DFT results

When TaRu3 (P63/mmc, hexagonal) is calculated with r²SCAN (remark: metallic, and in good metals electrons carry most of the heat), the bulk over shear modulus is 3.20, the longitudinal sound speed is 5.51 km/s, the transverse sound speed is 2.59 km/s, the mean sound speed is 2.91 km/s, the Debye temperature is 355 K and the minimum lattice thermal conductivity is 1.0 W/(m K).